First-principles data

Within PBE, Ca$_{4}$Cd$_{2}$In$_{2}$Te (calcium cadmium indium telluride) (I4/mmm, no. 139) is found to have a magnetic moment per formula unit of 0.00 μB.

the W-Rh-Ni compound WRhNi$_{6}$ (I4/mmm, no. 139) was studied in PBEsol, where its total magnetic moment per formula unit equals 0.91 Bohr magnetons.

NaTaN$_{2}$ (sodium tantalum nitride) (R$\bar{3}$m, no. 166) was studied in r2SCAN, where its total spin moment equals 0.00 μB/formula unit.

ScMoGaC (scandium molybdenum gallium carbide) (P6$_{3}$mc, no. 186) was studied in r2SCAN (remark: the magnetic order is undecided), where its magnetic moment per formula unit equals 0.11 μB.

Within r2SCAN+rVV10, SrPd6Ga4 (P-6m2) is found to have a total magnetic moment per formula unit of 0.00 μB.

Within PBEsol, the Co-Al compound CoAl (R$\bar{3}$m, no. 166) (remark: another spin order may be lower) is found to have a net moment per formula unit of 0.67 μB.

Within r2SCAN, Zn$_{2}$Ga$_{2}$O$_{5}$ (zinc gallium oxide) (I4/mmm, no. 139) is found to have a net magnetic moment of 0.00 μB per formula unit.

Within r2SCAN+rVV10, RbAuPaSe$_{3}$ (rubidium gold protactinium selenide) (Cmcm, no. 63) is found to have a magnetic moment per formula unit of 0.00 μB.

Within LDA, Gd3RbK2S6 (C2/m, #12) (remark: another spin order may be lower) is found to have a total spin moment of 21.0 μB/formula unit.

Mg4Ni2GeO8 (I4/mmm) was studied in r2SCAN, where its total magnetic moment per formula unit equals 0.00 μB.

Within r2SCAN+rVV10, Br$_{2}$PY$_{2}$ (P$\bar{3}$m1, no. 164) is found to have a magnetic moment per formula unit of 0.00 μB.

chalcopyrite Sb$_{2}$SiZn was studied in HSE06, where its net moment equals 0.00 μB/formula unit.

Within r2SCAN, CsKPd (P63/mmc) is found to have a net magnetic moment of 0.00 μB/formula unit.

Within rSCAN, K2NiF4-type F$_{4}$K$_{2}$Mn (remark: other calculations of this phase find no net moment) is found to have a magnetic moment per formula unit of 5.00 μB.

Within r2SCAN, AsBiO$_{6}$Zn (P$\bar{3}$1c, no. 163) is found to have a magnetic moment of 0.00 μB/formula unit.

the Ru-Co compound RuCo$_{2}$ (I4/mcm, no. 140) was studied in r2SCAN (remark: another spin order may be lower), where its magnetic moment equals 4.19 μB per formula unit.

InAlN$_{2}$ (indium aluminum nitride) (I$\bar{4}$2d, no. 122) was studied in HSE06, where its net magnetic moment equals 0.00 μB per formula unit.

Within r2SCAN, Rh4Zn3Ge (Im-3m) is found to have a total magnetic moment per formula unit of 0.00 Bohr magnetons.

BaAs$_{2}$ (barium arsenide) (Pc, no. 7) was studied in r2SCAN, where its total magnetic moment per formula unit equals 0.00 μB.

Ag$_{2}$BiO$_{4}$ (silver bismuth oxide) (P4$_{3}$, no. 78) was studied in r2SCAN, where its magnetic moment equals 0.00 μB per formula unit.

D03 AlFe$_{3}$ was studied in HSE06 (remark: doubtful: the run may have ended in a false, metastable or unconverged electronic or spin state), where its magnetic moment per formula unit equals 8.18 μB.

Within r2SCAN, F$_{2}$IKRb (I4/mmm, no. 139) is found to have a net magnetisation of 0.00 μB per formula unit.

Rh$_{2}$AlSi (rhodium aluminum silicide) (Fm$\bar{3}$m, no. 225) was studied in r2SCAN, where its total magnetic moment equals 0.74 μB/formula unit.

Ga2SiO3 (Pnma) was studied in r2SCAN, where its net moment per formula unit equals 0.00 μB.